First-principles data

Boltzmann equation in the hybrid HSE06, with W's mass set to 96 predicts that WMoO4 (P-1) (temperature: 300, mass of: W, mass: 96.0) (remark: without scattering by spins) has a HSE06 Boltzmann-transport mean phonon thermal conductivity at 300 K with mass substitution on one element of 35.37 W/m·K, a lattice thermal conductivity along the most conductive direction at 300 K from the Boltzmann transport equation (HSE06, atomic mass of one element changed) of 40.88 W/m·K, a smallest eigenvalue of κ$_{lat}$ (HSE06, phonon BTE, T = 300 K, one element's mass altered) of 31.40 W/m·K, a κ$_L$,max/κ$_L$,min at 300 K (HSE06 phonon BTE, mass of one element altered) of 1.30, an average isotopically pure lattice thermal conductivity at 300 K (BTE, HSE06, atomic mass of one element changed) of 36.54 W/m·K and an a-axis lattice thermal conductivity at 300 K (BTE, HSE06, atomic mass of one element modified) of 33.74 W/m·K.
DFT-r2SCAN gives the (114) UPd5Al2 surface (#139) a work function of 4.22 eV.
When bulk AuAl (monoclinic B31, P21/m) is measured, the band gap is 0 eV (metallic, no gap). DFT-HSE06 gives the (0001) face of AuAl (P6$_3$/mcm) (slab thickness = 4.8 Å) a calculated electronic band gap of 0.00 eV.
PBEsol0 predicts that SnPbGe3Si3 (Pm) (+1.6% biaxial strain in the (001) plane, other dimensions held) has a calculated electronic band gap of 0.82 eV.
DFT-r2SCAN predicts that TaNiP2 (Pnma) has a calculated E$_g$ (with SOC) of 0.00 eV.
DFT-r2SCAN predicts that Au$_2$CdSiS$_3$Te (Cm) has a heat of formation of -0.33 eV atom⁻¹.
MACE-MPA-0 (machine-learned potential) predicts that ZrCoZn (Cmcm) (-0.8% axial strain in the [001] direction) has a strain energy E$_s$ of 0.485 meV per atom and a uniaxial stress (tension positive) of -1.267 GPa.
DFT-PBEsol predicts that Sm$_2$Rh$_6$BC (Fm-3m) has an atomic volume of 14.4 A^3/atom.
r2SCAN+rVV10 shifted to the HSE06 gap gives CoSc$_7$Br$_{12}$ (R-3) a n$_o$(589 nm) of 2.15 and a real part of the refractive index for E ∥ c at 589 nm of 2.19.
r2SCAN+rVV10 gives CsAg$_2$Br$_3$ (Cmcm) a hole eff. mass (a direction) of 1.6 mₑ, a hole mass along the b-axis of 2.3 mₑ and a hole effective mass along the c axis of 5.5 mₑ.
DFT-r2SCAN gives SrAu$_2$Zn$_2$ (I4/mmm) a ρ of 9.549 g/cm3, a mean nearest-neighbour distance of 2.762 angstrom, a length of lattice vector a of 4.245 angstrom, a c-axis lattice parameter of 11.82 angstrom and an avg. NN distance at the Zn site (4 neighbors) of 2.623 angstrom.
r2SCAN + SOC predicts that n-type carriers in tetradymite-type Bi$_2$Te$_2$Se (R-3m) (remark: The undoped crystal's own electrons and holes change the coefficient by 10 μV/K or more up to 10¹⁸ per cm³ at 300 K, up to 10¹⁹ at 600 K and up to 10²⁰ at 900 K, and the second set's often at heavier doping and lower temperature too. Those values hang on the gap, and on giving electrons and holes the same relaxation time. r2SCAN usually makes a gap too narrow. HSE06 gives these bands a gap of 0.27 eV) has a Seebeck coefficient α for a doping density of 1e+18/cm³ at 300 K of -319 μV/K, a Seebeck coefficient α for a doping density of 1e+19/cm³ at 300 K of -165 μV/K and a Seebeck coefficient α for a doping density of 1e+20/cm³ at 300 K of -53 μV/K.
N12 gives SrPdCu$_4$ (P-6m2) an atomic volume of 16.2 A^3/atom.
r2SCAN+U predicts that Sr2CoWO6 (C2/m) has a magnetic transition temperature (MFA) of 34 K, a Curie–Weiss θ of -35 K, a magnon bandwidth of 5.9 meV, a speed of the fastest magnons of 6.9 km s⁻¹ and a minimum spin-wave velocity of 0.50 km s⁻¹.
r2SCAN+rVV10 gives CsRbSnTe$_3$ (P-1) a hole effective mass m$_h$* at 12° from [100] of 0.44 mₑ, a hole eff. mass (11° from c) of 4.5 mₑ and a hole effective mass at 9° from the normal to the ac plane of 14 mₑ.
r2SCAN+rVV10 gives an Ag(111)/polar orthorhombic hafnia-structured ZrO$_2$(210) stack an interfacial spacing d of 2.12 angstrom.